First-principles data

La4PdIn12 [Im-3m] by r2SCAN → plasma energy ħω_p 3.16 eV, Fermi velocity v$_{F}$ (rms) 5.95 ×10⁵ m/s, resistivity–mean free path product (ρλ) 31.0 ×10⁻¹⁶ Ω m²
CrSb$_{2}$Se$_{4}$ [C2/m] by r²SCAN+rVV10 → plasma energy ħω_p 1.51 eV, Fermi velocity v$_{F}$ (rms) 3.43 ×10⁵ m/s, resistivity–mean free path product (ρλ) 78.5 ×10⁻¹⁶ Ω m², minimum plasma frequency 0.94 eV, highest plasma frequency ω$_{p}$ in any direction 1.87 eV, ρ × λ (best axis) 56.1 ×10⁻¹⁶ Ω m²
AgCo(SO$_{4}$)$_{2}$ [C2/m] by r²SCAN+U → plasma energy ħω_p 0.39 eV, Fermi velocity v$_{F}$ (rms) 0.99 ×10⁵ m/s, resistivity–mean free path product (ρλ) 335 ×10⁻¹⁶ Ω m², minimum plasma frequency 0.25 eV, highest plasma frequency ω$_{p}$ in any direction 0.46 eV, ρ × λ (best axis) 247 ×10⁻¹⁶ Ω m²
Mn$_{2}$PdPt [I4/mmm] by r2SCAN → plasma energy ħω_p 2.69 eV, Fermi velocity v$_{F}$ (rms) 6.41 ×10⁵ m/s, resistivity–mean free path product (ρλ) 45.4 ×10⁻¹⁶ Ω m², minimum plasma frequency 2.55 eV, highest plasma frequency ω$_{p}$ in any direction 2.76 eV, ρ × λ (best axis) 43.4 ×10⁻¹⁶ Ω m²